DFT results

crystal & symmetry & functional & result \\
\hline
Ni2Zn3 & I4/mmm, #139 & DFT (r2SCAN) & density 8.61 g/cm³; energy above competing phases 27 meV/atom; cohesive energy 2.95 eV/atom; states at Fermi level 0.34 per eV per atom \\
Al2IrSi & P-3m1, #164 & DFT (r2SCAN) & density 7.73 g/cm³; cohesive energy 5.29 eV/atom; states at Fermi level 0.079 per eV per atom \\
I4TlY & C2/c, #15 & DFT (r2SCAN) & density 4.75 g/cm³; energy above competing phases 12 meV/atom; cohesive energy 3.21 eV/atom \\
ZrTiGeSi3 & Pmma & DFT (LDA) & density 5.40 g/cm³; states at Fermi level 0.24 per eV per atom \\
NaSnP & R3m & DFT (r2SCAN) & density 3.64 g/cm³; energy above competing phases 39 meV/atom; cohesive energy 2.93 eV/atom \\
lithium osmate (LiOsO3) & P6_3, #173 & DFT (r2SCAN) & density 7.85 g/cm³; energy above competing phases 47 meV/atom; cohesive energy 5.11 eV/atom \\
Ag2AuBi3Sr3 & P6_3/mmc, #194 & DFT (r2SCAN) & density 7.97 g/cm³; energy above competing phases 1 meV/atom; cohesive energy 3.14 eV/atom; states at Fermi level 0.031 per eV per atom \\
Ag2S4SiTl2 & Ibam, #72 & DFT (r2SCAN) & density 6.03 g/cm³; energy above competing phases -9 meV/atom; cohesive energy 3.46 eV/atom \\